Calculated properties

r2SCAN+rVV10 run on Pb2Sn2O7 [Fd-3m] finished: plasma frequency along a = 0.35 eV, plasma frequency along b = 0.35 eV, plasma frequency along c = 0.35 eV, highest plasma frequency of any direction = 0.35 eV
r2SCAN+rVV10 run on Ca5P2 [C2/c] finished: energy above hull = 82 meV/atom, cohesive energy = 3.49 eV/atom, density = 2.20 g/cm³
r2SCAN+rVV10 shifted to the HSE06 gap run on Ba4In2Se2S5 [P4/mbm] finished: onset of direct absorption at 1 per μm = 3.24 eV, theoretical onset above band gap = 0.10 eV, onset of direct absorption at 10 per μm = 3.84 eV, direct absorption at 589 nm = 0.00 per μm, efficiency of an ideal solar cell 0.5 μm thick by direct absorption = 2.5 %
HSE06 run on Mn2ScSe3 [C2/m] finished: theoretical band gap = 0.20 eV
a learned potential run on a-Si0.73Al0.27O1.87 finished: density = 2.299 g/cm³, number density = 68.847 atoms/nm³, mean coordination of the cations = 4.042
r2SCAN run on La2Ag2AlInGa4 [Pmm2] finished: elastic Debye temperature = 279.2 K
r2SCAN run on ordered Mg0.25Cd0.75Te [P-43m] finished: density = 5.189 g/cm³, mean distance to the nearest neighbour = 2.815 Å, lattice constant a = 6.535 Å, mean distance from Cd to its 4 nearest neighbours = 2.840 Å, mean distance from Mg to its 4 nearest neighbours = 2.800 Å
r2SCAN run on In2Al3As2Sb3 [R3m] (remark: without LO-TO splitting) finished: top optical phonon = 353 cm⁻¹
r2SCAN with HSE06 band edges run on Y2S3 [Pnma], Mg on Y's site, site 4c at 0.01 0.25 0.19, in the growth that favours it most finished: formation energy with Fermi level at valence band top (charge +1) = 0.93 eV, formation energy with Fermi level at valence band top (charge 0) = 1.38 eV, formation energy with Fermi level at valence band top (charge -1) = 1.83 eV
r2SCAN and HSE06 run on Y3MnGaS7 [P63] finished: elastic constant (C11) = 112 GPa, elastic constant (C12) = 33.9 GPa, elastic constant (C13) = 42.3 GPa, elastic constant (C33) = 101 GPa, elastic constant (C44) = 42.0 GPa
PBEsol run on PbMoF6 [R-3m] finished: density of states within about 0.2 eV of the Fermi level = 0.897 states/eV per atom, spin polarisation near the Fermi level = 100 %, largest spin moment on one atom = 1.673 μB
r2SCAN+rVV10 run on CaYIn2Te4 [P2/m] finished: resistivity times mean free path along worst axis = 75.9 ×10⁻¹⁶ Ω m²